Computed values

BrCl$_3$CuTl$_2$ (Cmmm)
functional: r²SCAN+U+rVV10
volume of the unit cell (14 atoms): 357.6 Å³
volume per atom: 25.54 Å³

BeFO$_4$PSr (Cc)
functional: r²SCAN+rVV10
unit cell volume (32 atoms): 361.0 Å³

Ba$_4$FIN$_2$ (R$\bar{3}$m)
functional: HSE06 hybrid DFT
cell volume V (hexagonal axes, Z = 3): 652.0 Å³

TiMn6Al5 (Immm)
functional: r2SCAN meta-GGA
unit cell volume: 342.5 Å³
number of atoms in the cell: 24

Bi$_2$FeO$_6$Ru (C2/m)
functional: DFT (PBEsol)
unit cell volume (20 atoms): 242.3 Å³
volume per atom: 12.12 Å³

BaFeO4 (Pnma)
functional: r²SCAN+U
conventional cell volume (Z = 4): 364.3 Å³

CGa$_{16}$N$_{14}$O (P$\bar{4}$m2)
functional: r²SCANh
volume of the unit cell: 364.8 Å³
number of formula units Z: 1

NbO$_4$Y (C2/m)
functional: MACE-MPA-0 (machine-learned potential)
volume of the unit cell (24 atoms): 381.4 Å³

Ca2TiO4 (I4/mmm)
functional: r2SCAN meta-GGA
unit cell volume (Z = 2): 173.2 Å³

BiI$_6$Y (C2)
functional: r²SCAN+rVV10
unit cell volume (Z = 2): 687.7 Å³
volume per atom: 42.98 Å³

B$_4$Ce (P4/mbm)
functional: r2SCAN meta-GGA
unit cell volume: 210.0 Å³
number of formula units Z: 4

B1 BaTe
functional: PET-MAD-S 1.6+D3(BJ) (machine-learned potential)
unit cell volume (8 atoms): 342.9 Å³